Simulation summary

Calculations on Mn2Ga3 (P4/m) with MACE-MPA-0 (machine-learned potential) yield a volume of the conventional unit cell of 143.0 Å³ and a number of formula units Z of 2.

Calculations on Li9Fe5O14 (C2) with r2SCAN+U yield a volume of the conventional unit cell of 484.4 Å³, a number of formula units Z of 2 and a volume per atom of 8.650 Å³.

With PET-MAD-S 1.6 (machine-learned potential), we obtain for Ba2Pt4AsP (F222) a volume of the conventional unit cell of 868.9 Å³ and a number of atoms in the cell of 32.

Calculations on KTlS2 (P-6m2) with SCAN+rVV10 yield a volume of the conventional unit cell (Z = 1) of 117.4 Å³.

With PET-MAD-S 1.6 (machine-learned potential), we obtain for GaBAsSb (P3m1) (remark: doubtful: it relaxed to a cell whose proportions differ from the given one's by over 8%) a volume of the conventional unit cell of 84.28 Å³ and a number of atoms in the cell of 4.

With SevenNet-l3i5 (machine-learned potential), we obtain for MnFeAs (P4/nmm) a volume of the conventional unit cell (6 atoms) of 79.40 Å³.

Calculations on A15 V3Pt (Pm-3n) with DFT-PBEsol yield a volume of the conventional unit cell (8 atoms) of 108.1 Å³.

Calculations on In2Al2AsSb3 (P-4m2) with PET-OMAD-S (machine-learned potential) yield a volume of the conventional unit cell of 241.4 Å³, a number of formula units Z of 1 and a volume per atom of 30.18 Å³.